formula, space group, functional, result
Rb2WO2F4, Cm, r2SCAN meta-GGA, net moment per formula unit 0.00 μB
K2NaBF6, Fm-3m, r2SCAN meta-GGA, net magnetisation 0.00 μB per formula unit